We ran PBEsol on CuGaNi (P3m1) and found that its resistivity times mean free path, ρλ (mean over directions) is 8.528 10⁻¹⁶ Ω m², its resistivity times mean free path, ρλ (in the basal plane) is 8.379 10⁻¹⁶ Ω m², its resistivity times mean free path, ρλ (along c) is 8.845 10⁻¹⁶ Ω m², its Poisson's ratio (Hill average) is 0.361, its longitudinal speed of sound in a polycrystal is 4.916 km/s and its transverse speed of sound in a polycrystal is 2.290 km/s. When AlB2-type B2V (P6/mmm) is calculated with PBEsol, the resistivity times mean free path, ρλ (mean over directions) is 7.111 10⁻¹⁶ Ω m², the resistivity times mean free path, ρλ (in the basal plane) is 7.597 10⁻¹⁶ Ω m², the resistivity times mean free path, ρλ (along c) is 6.303 10⁻¹⁶ Ω m², the Poisson's ratio (Hill average) is 0.167, the longitudinal speed of sound in a polycrystal is 11.07 km/s and the transverse speed of sound in a polycrystal is 7.002 km/s. When TaTiW2 (P4mm) is calculated with PBEsol, the resistivity times mean free path, ρλ (mean over directions) is 5.687 10⁻¹⁶ Ω m², the resistivity times mean free path, ρλ (in the basal plane) is 5.157 10⁻¹⁶ Ω m², the resistivity times mean free path, ρλ (along c) is 7.158 10⁻¹⁶ Ω m², the Poisson's ratio (Hill average) is 0.344, the longitudinal speed of sound in a polycrystal is 4.583 km/s and the transverse speed of sound in a polycrystal is 2.232 km/s. When CWZr (P3m1) is calculated with PBEsol, the resistivity times mean free path, ρλ (mean over directions) is 31.45 10⁻¹⁶ Ω m², the resistivity times mean free path, ρλ (in the basal plane) is 31.52 10⁻¹⁶ Ω m², the resistivity times mean free path, ρλ (along c) is 31.29 10⁻¹⁶ Ω m², the Poisson's ratio (Hill average) is 0.366, the longitudinal speed of sound in a polycrystal is 5.342 km/s and the transverse speed of sound in a polycrystal is 2.453 km/s. We ran PBEsol on AlCu2Pt (I-4m2) and found that its resistivity times mean free path, ρλ (mean over directions) is 9.181 10⁻¹⁶ Ω m², its resistivity times mean free path, ρλ (in the basal plane) is 11.37 10⁻¹⁶ Ω m², its resistivity times mean free path, ρλ (along c) is 6.632 10⁻¹⁶ Ω m², its Poisson's ratio (Hill average) is 0.359, its longitudinal speed of sound in a polycrystal is 4.842 km/s and its transverse speed of sound in a polycrystal is 2.269 km/s. When Ir2PtRh (I4/mmm) is calculated with r2SCAN, the resistivity times mean free path, ρλ (mean over directions) is 4.077 10⁻¹⁶ Ω m², the resistivity times mean free path, ρλ (in the basal plane) is 3.993 10⁻¹⁶ Ω m², the resistivity times mean free path, ρλ (along c) is 4.256 10⁻¹⁶ Ω m², the Poisson's ratio (Hill average) is 0.278, the longitudinal speed of sound in a polycrystal is 5.300 km/s and the transverse speed of sound in a polycrystal is 2.940 km/s. We ran PBEsol on WMoCSi (P3m1) and found that its resistivity times mean free path, ρλ (mean over directions) is 15.43 10⁻¹⁶ Ω m², its resistivity times mean free path, ρλ (in the basal plane) is 19.03 10⁻¹⁶ Ω m², its resistivity times mean free path, ρλ (along c) is 11.20 10⁻¹⁶ Ω m², its Poisson's ratio (Hill average) is 0.252, its longitudinal speed of sound in a polycrystal is 6.919 km/s and its transverse speed of sound in a polycrystal is 3.982 km/s. We ran PBEsol on AgCuIrRh (P3m1) and found that its resistivity times mean free path, ρλ (mean over directions) is 7.664 10⁻¹⁶ Ω m², its resistivity times mean free path, ρλ (in the basal plane) is 6.764 10⁻¹⁶ Ω m², its resistivity times mean free path, ρλ (along c) is 10.44 10⁻¹⁶ Ω m², its Poisson's ratio (Hill average) is 0.331, its longitudinal speed of sound in a polycrystal is 4.842 km/s and its transverse speed of sound in a polycrystal is 2.435 km/s.